Q: What does HSE06 + spin-orbit coupling give for mobile holes (h⁺) in Na2RbBO3 (space group Pmmn)?
A: The Seebeck coefficient (1e+18 cm⁻³ doping, 900 K) is 792 uV/K, the Seebeck coefficient (1e+19 cm⁻³ doping, 900 K) is 594 uV/K, the Seebeck coefficient (1e+20 cm⁻³ doping, 900 K) is 396 uV/K and the Seebeck coefficient (1e+21 cm⁻³ doping, 900 K) is 203 uV/K.

Task: estimate the r2SCAN + spin-orbit coupling result for n-type carriers in SnAuLa (space group P6_3mc) (remark: The undoped crystal's own electrons and holes change the coefficient by 10 μV/K or more up to 10²¹ per cm³ at 300 K, up to 10²¹ at 600 K and up to 10²¹ at 900 K, and the second set's often at heavier doping and lower temperature too. Those values, of which some even have their sign reversed, hang on the overlap, and on giving electrons and holes the same relaxation time. r2SCAN can close a real gap).
Answer: Seebeck coefficient (1e+18 cm⁻³ doping, 900 K) 5 uV/K, Seebeck coefficient (1e+19 cm⁻³ doping, 900 K) 3 uV/K, Seebeck coefficient (1e+20 cm⁻³ doping, 900 K) -14 uV/K and Seebeck coefficient (1e+21 cm⁻³ doping, 900 K) -97 uV/K

Q: What does r2SCAN + spin-orbit coupling give for n-type carriers in In2Ba3O5Cl2 (space group I4/mmm)?
A: The Seebeck coefficient (1e+18 cm⁻³ doping, 900 K) is -512 uV/K, the Seebeck coefficient (1e+19 cm⁻³ doping, 900 K) is -316 uV/K and the Seebeck coefficient (1e+20 cm⁻³ doping, 900 K) is -135 uV/K.

Q: What does HSE06 + spin-orbit coupling give for mobile holes (h⁺) in ZnLa2BaS5 (space group I4/mcm)?
A: The Seebeck coefficient (1e+18 cm⁻³ doping, 900 K) is 692 uV/K, the Seebeck coefficient (1e+19 cm⁻³ doping, 900 K) is 494 uV/K, the Seebeck coefficient (1e+20 cm⁻³ doping, 900 K) is 300 uV/K and the Seebeck coefficient (1e+21 cm⁻³ doping, 900 K) is 127 uV/K.

Q: What does r2SCAN + spin-orbit coupling give for mobile holes (h⁺) in beta-tridymite silicon(IV) oxide?
A: The Seebeck coefficient (1e+18 cm⁻³ doping, 900 K) is 844 uV/K, the Seebeck coefficient (1e+19 cm⁻³ doping, 900 K) is 646 uV/K, the Seebeck coefficient (1e+20 cm⁻³ doping, 900 K) is 448 uV/K and the Seebeck coefficient (1e+21 cm⁻³ doping, 900 K) is 248 uV/K.

Task: estimate the r2SCAN + spin-orbit coupling result for mobile holes (h⁺) in CaBa2B6O12 (space group R-3).
Answer: Seebeck coefficient (1e+18 cm⁻³ doping, 900 K) 789 uV/K, Seebeck coefficient (1e+19 cm⁻³ doping, 900 K) 590 uV/K, Seebeck coefficient (1e+20 cm⁻³ doping, 900 K) 391 uV/K and Seebeck coefficient (1e+21 cm⁻³ doping, 900 K) 189 uV/K

Q: What does HSE06 + spin-orbit coupling give for n-type carriers in Ba6Te2Se3S (space group C2/m)?
A: The Seebeck coefficient (1e+18 cm⁻³ doping, 900 K) is -634 uV/K, the Seebeck coefficient (1e+19 cm⁻³ doping, 900 K) is -436 uV/K, the Seebeck coefficient (1e+20 cm⁻³ doping, 900 K) is -242 uV/K and the Seebeck coefficient (1e+21 cm⁻³ doping, 900 K) is -83 uV/K.

Q: What does r2SCAN + spin-orbit coupling give for mobile holes (h⁺) in ordered CaHf0.5Zr0.5O3 (space group P2_1/c)?
A: The Seebeck coefficient (1e+18 cm⁻³ doping, 900 K) is 872 uV/K, the Seebeck coefficient (1e+19 cm⁻³ doping, 900 K) is 674 uV/K, the Seebeck coefficient (1e+20 cm⁻³ doping, 900 K) is 476 uV/K and the Seebeck coefficient (1e+21 cm⁻³ doping, 900 K) is 286 uV/K.

Q: What does r2SCAN + spin-orbit coupling give for electrons in Sb4Se3S3 (space group P21/m) (remark: The undoped crystal's own electrons and holes change the coefficient by 10 μV/K or more up to 10¹⁸ per cm³ at 900 K, and the second set's often at heavier doping and lower temperature too. Those values hang on the gap, and on giving electrons and holes the same relaxation time. r2SCAN usually makes a gap too narrow. HSE06 gives these bands a gap of 1.47 eV)?
A: The Seebeck coefficient (1e+18 cm⁻³ doping, 900 K) is -595 uV/K, the Seebeck coefficient (1e+19 cm⁻³ doping, 900 K) is -410 uV/K, the Seebeck coefficient (1e+20 cm⁻³ doping, 900 K) is -217 uV/K and the Seebeck coefficient (1e+21 cm⁻³ doping, 900 K) is -72 uV/K.

Task: estimate the r2SCAN + spin-orbit coupling result for n-type carriers in ordered Ba1.5Sr0.5ZnWO6 (space group R3m).
Answer: Seebeck coefficient (1e+18 cm⁻³ doping, 900 K) -793 uV/K, Seebeck coefficient (1e+19 cm⁻³ doping, 900 K) -595 uV/K, Seebeck coefficient (1e+20 cm⁻³ doping, 900 K) -396 uV/K and Seebeck coefficient (1e+21 cm⁻³ doping, 900 K) -200 uV/K

Task: estimate the HSE06 + spin-orbit coupling result for electrons in ScSnNbO6 (space group P42nm).
Answer: Seebeck coefficient (1e+18 cm⁻³ doping, 900 K) -680 uV/K, Seebeck coefficient (1e+19 cm⁻³ doping, 900 K) -482 uV/K, Seebeck coefficient (1e+20 cm⁻³ doping, 900 K) -288 uV/K and Seebeck coefficient (1e+21 cm⁻³ doping, 900 K) -121 uV/K

Q: What does HSE06 + spin-orbit coupling give for n-type carriers in SnGe2F8 (space group C2/m)?
A: The Seebeck coefficient (1e+18 cm⁻³ doping, 900 K) is -739 uV/K, the Seebeck coefficient (1e+19 cm⁻³ doping, 900 K) is -540 uV/K, the Seebeck coefficient (1e+20 cm⁻³ doping, 900 K) is -342 uV/K and the Seebeck coefficient (1e+21 cm⁻³ doping, 900 K) is -147 uV/K.

Q: What does HSE06 + spin-orbit coupling give for n-type carriers in ordered Mg0.75Cd0.25Te (space group P-4m2)?
A: The Seebeck coefficient (1e+18 cm⁻³ doping, 900 K) is -418 uV/K, the Seebeck coefficient (1e+19 cm⁻³ doping, 900 K) is -228 uV/K and the Seebeck coefficient (1e+20 cm⁻³ doping, 900 K) is -92 uV/K.

Task: estimate the r2SCAN + spin-orbit coupling result for n-type carriers in 2H-silver gallate (remark: The undoped crystal's own electrons and holes change the coefficient by 10 μV/K or more up to 10¹⁸ per cm³ at 900 K, and the second set's often at heavier doping and lower temperature too. Those values hang on the gap, and on giving electrons and holes the same relaxation time. r2SCAN usually makes a gap too narrow. HSE06 gives these bands a gap of 2.05 eV).
Answer: Seebeck coefficient (1e+18 cm⁻³ doping, 900 K) -496 uV/K, Seebeck coefficient (1e+19 cm⁻³ doping, 900 K) -316 uV/K and Seebeck coefficient (1e+20 cm⁻³ doping, 900 K) -139 uV/K

Q: What does r2SCAN + spin-orbit coupling give for mobile holes (h⁺) in GaMg2SbN4 (space group Pmn2_1)?
A: The Seebeck coefficient (1e+18 cm⁻³ doping, 900 K) is 814 uV/K, the Seebeck coefficient (1e+19 cm⁻³ doping, 900 K) is 616 uV/K, the Seebeck coefficient (1e+20 cm⁻³ doping, 900 K) is 418 uV/K and the Seebeck coefficient (1e+21 cm⁻³ doping, 900 K) is 226 uV/K.

Task: estimate the r2SCAN + spin-orbit coupling result for holes in TiBe (space group Pm-3m) (remark: The undoped crystal's own electrons and holes change the coefficient by 10 μV/K or more up to 10²¹ per cm³ at 300 K, up to 10²¹ at 600 K and up to 10²¹ at 900 K, and the second set's often at heavier doping and lower temperature too. Those values hang on the overlap, and on giving electrons and holes the same relaxation time. HSE06 gives these bands no gap).
Answer: Seebeck coefficient (1e+18 cm⁻³ doping, 900 K) 19 uV/K, Seebeck coefficient (1e+19 cm⁻³ doping, 900 K) 19 uV/K, Seebeck coefficient (1e+20 cm⁻³ doping, 900 K) 20 uV/K and Seebeck coefficient (1e+21 cm⁻³ doping, 900 K) 31 uV/K

Task: estimate the r2SCAN + spin-orbit coupling result for holes in CaMg2F6 (space group C2/m) (remark: The holes are so heavy that they may hop rather than move in bands, which the calculation assumes).
Answer: Seebeck coefficient (1e+18 cm⁻³ doping, 900 K) 941 uV/K, Seebeck coefficient (1e+19 cm⁻³ doping, 900 K) 743 uV/K, Seebeck coefficient (1e+20 cm⁻³ doping, 900 K) 544 uV/K and Seebeck coefficient (1e+21 cm⁻³ doping, 900 K) 346 uV/K

Task: estimate the r2SCAN + spin-orbit coupling result for n-type carriers in K2CdN12 (space group C2/m).
Answer: Seebeck coefficient (1e+18 cm⁻³ doping, 900 K) -764 uV/K, Seebeck coefficient (1e+19 cm⁻³ doping, 900 K) -565 uV/K, Seebeck coefficient (1e+20 cm⁻³ doping, 900 K) -366 uV/K and Seebeck coefficient (1e+21 cm⁻³ doping, 900 K) -160 uV/K

Task: estimate the HSE06 + spin-orbit coupling result for mobile holes (h⁺) in BeAg2SiTe4 (space group I-4).
Answer: Seebeck coefficient (1e+18 cm⁻³ doping, 900 K) 605 uV/K, Seebeck coefficient (1e+19 cm⁻³ doping, 900 K) 410 uV/K, Seebeck coefficient (1e+20 cm⁻³ doping, 900 K) 233 uV/K and Seebeck coefficient (1e+21 cm⁻³ doping, 900 K) 100 uV/K

Task: estimate the r2SCAN + spin-orbit coupling result for electrons in HgZnSe2 (space group Pmn21) (remark: The undoped crystal's own electrons and holes change the coefficient by 10 μV/K or more up to 10¹⁸ per cm³ at 600 K and up to 10¹⁸ at 900 K, and the second set's often at heavier doping and lower temperature too. Those values hang on the gap, and on giving electrons and holes the same relaxation time. r2SCAN usually makes a gap too narrow).
Answer: Seebeck coefficient (1e+18 cm⁻³ doping, 900 K) -162 uV/K and Seebeck coefficient (1e+19 cm⁻³ doping, 900 K) -130 uV/K

Task: estimate the HSE06 + spin-orbit coupling result for mobile holes (h⁺) in β-tellurium(VI) oxide.
Answer: Seebeck coefficient (1e+18 cm⁻³ doping, 900 K) 862 uV/K, Seebeck coefficient (1e+19 cm⁻³ doping, 900 K) 664 uV/K, Seebeck coefficient (1e+20 cm⁻³ doping, 900 K) 465 uV/K and Seebeck coefficient (1e+21 cm⁻³ doping, 900 K) 268 uV/K

Task: estimate the r2SCAN + spin-orbit coupling result for mobile holes (h⁺) in gallium(III) iodate (space group P6_3) (remark: The holes are so heavy that they may hop rather than move in bands, which the calculation assumes).
Answer: Seebeck coefficient (1e+18 cm⁻³ doping, 900 K) 868 uV/K, Seebeck coefficient (1e+19 cm⁻³ doping, 900 K) 670 uV/K, Seebeck coefficient (1e+20 cm⁻³ doping, 900 K) 472 uV/K and Seebeck coefficient (1e+21 cm⁻³ doping, 900 K) 273 uV/K

Q: What does r2SCAN + spin-orbit coupling give for n-type carriers in caesium beryllium phosphate (space group Pnma)?
A: The Seebeck coefficient (1e+18 cm⁻³ doping, 900 K) is -549 uV/K, the Seebeck coefficient (1e+19 cm⁻³ doping, 900 K) is -352 uV/K and the Seebeck coefficient (1e+20 cm⁻³ doping, 900 K) is -169 uV/K.

Q: What does r2SCAN + spin-orbit coupling give for holes in Na2UF8 (space group I4/mmm) (remark: The holes are so heavy that they may hop rather than move in bands, which the calculation assumes)?
A: The Seebeck coefficient (1e+18 cm⁻³ doping, 900 K) is 844 uV/K, the Seebeck coefficient (1e+19 cm⁻³ doping, 900 K) is 645 uV/K, the Seebeck coefficient (1e+20 cm⁻³ doping, 900 K) is 447 uV/K and the Seebeck coefficient (1e+21 cm⁻³ doping, 900 K) is 252 uV/K.

Task: estimate the r2SCAN + spin-orbit coupling result for n-type carriers in P-copper tungsten sulfide.
Answer: Seebeck coefficient (1e+18 cm⁻³ doping, 900 K) -724 uV/K, Seebeck coefficient (1e+19 cm⁻³ doping, 900 K) -530 uV/K, Seebeck coefficient (1e+20 cm⁻³ doping, 900 K) -334 uV/K and Seebeck coefficient (1e+21 cm⁻³ doping, 900 K) -152 uV/K

Task: estimate the HSE06 + spin-orbit coupling result for n-type carriers in D022 Ga3Ta.
Answer: Seebeck coefficient (1e+18 cm⁻³ doping, 900 K) -17 uV/K, Seebeck coefficient (1e+19 cm⁻³ doping, 900 K) -17 uV/K, Seebeck coefficient (1e+20 cm⁻³ doping, 900 K) -21 uV/K and Seebeck coefficient (1e+21 cm⁻³ doping, 900 K) -50 uV/K

Task: estimate the HSE06 + spin-orbit coupling result for mobile holes (h⁺) in Al2Zn3SeS5 (space group R3).
Answer: Seebeck coefficient (1e+18 cm⁻³ doping, 900 K) 718 uV/K, Seebeck coefficient (1e+19 cm⁻³ doping, 900 K) 520 uV/K, Seebeck coefficient (1e+20 cm⁻³ doping, 900 K) 322 uV/K and Seebeck coefficient (1e+21 cm⁻³ doping, 900 K) 133 uV/K

Task: estimate the r2SCAN + spin-orbit coupling result for holes in MgPTe3 (space group C2/m) (remark: The undoped crystal's own electrons and holes change the coefficient by 10 μV/K or more up to 10¹⁸ per cm³ at 900 K, and the second set's often at heavier doping and lower temperature too. Those values hang on the gap, and on giving electrons and holes the same relaxation time. r2SCAN usually makes a gap too narrow. HSE06 gives these bands a gap of 1.44 eV).
Answer: Seebeck coefficient (1e+18 cm⁻³ doping, 900 K) 498 uV/K, Seebeck coefficient (1e+19 cm⁻³ doping, 900 K) 502 uV/K, Seebeck coefficient (1e+20 cm⁻³ doping, 900 K) 308 uV/K and Seebeck coefficient (1e+21 cm⁻³ doping, 900 K) 124 uV/K

Task: estimate the r2SCAN + spin-orbit coupling result for mobile holes (h⁺) in CoNbSi (space group Pnma) (remark: The undoped crystal's own electrons and holes change the coefficient by 10 μV/K or more up to 10²¹ per cm³ at 300 K, up to 10²¹ at 600 K and up to 10²¹ at 900 K, and the second set's often at heavier doping and lower temperature too. Those values, of which some even have their sign reversed, hang on the overlap, and on giving electrons and holes the same relaxation time).
Answer: Seebeck coefficient (1e+18 cm⁻³ doping, 900 K) -2 uV/K, Seebeck coefficient (1e+19 cm⁻³ doping, 900 K) -2 uV/K, Seebeck coefficient (1e+20 cm⁻³ doping, 900 K) -1 uV/K and Seebeck coefficient (1e+21 cm⁻³ doping, 900 K) 8 uV/K

Task: estimate the HSE06 + spin-orbit coupling result for n-type carriers in cadmium hexacyanoosmate(II) (space group P-31m).
Answer: Seebeck coefficient (1e+18 cm⁻³ doping, 900 K) -651 uV/K, Seebeck coefficient (1e+19 cm⁻³ doping, 900 K) -454 uV/K, Seebeck coefficient (1e+20 cm⁻³ doping, 900 K) -271 uV/K and Seebeck coefficient (1e+21 cm⁻³ doping, 900 K) -136 uV/K

Task: estimate the r2SCAN + spin-orbit coupling result for holes in ZnGaAlTe2Se2 (space group P1).
Answer: Seebeck coefficient (1e+18 cm⁻³ doping, 900 K) 661 uV/K, Seebeck coefficient (1e+19 cm⁻³ doping, 900 K) 464 uV/K, Seebeck coefficient (1e+20 cm⁻³ doping, 900 K) 276 uV/K and Seebeck coefficient (1e+21 cm⁻³ doping, 900 K) 128 uV/K

Q: What does HSE06 + spin-orbit coupling give for mobile holes (h⁺) in InHg2AgTe4 (space group I-42m)?
A: The Seebeck coefficient (1e+18 cm⁻³ doping, 900 K) is -83 uV/K, the Seebeck coefficient (1e+19 cm⁻³ doping, 900 K) is 247 uV/K, the Seebeck coefficient (1e+20 cm⁻³ doping, 900 K) is 206 uV/K and the Seebeck coefficient (1e+21 cm⁻³ doping, 900 K) is 80 uV/K.